First-principles data

## ThRh₂B₂C (I4/mmm)
r2SCAN + spin-orbit coupling results
remark: The undoped crystal's own electrons and holes change the coefficient by 10 μV/K or more up to 10²¹ per cm³ at 300 K, up to 10²¹ at 600 K and up to 10²¹ at 900 K, and the second set's often at heavier doping and lower temperature too. Those values, of which some even have their sign reversed, hang on the overlap, and on giving electrons and holes the same relaxation time. r2SCAN can close a real gap
undoped Seebeck coefficient (300 K): 1 μV/K
undoped Seebeck coefficient (600 K): -1 μV/K
undoped Seebeck coefficient (900 K): -3 μV/K

## InSe₃ (P1)
HSE06 + spin-orbit coupling results
undoped Seebeck coefficient (best conducting, 900 K): -772 μV/K
undoped Seebeck coefficient (second, 900 K): -114 μV/K
undoped Seebeck coefficient (third, 900 K): -654 μV/K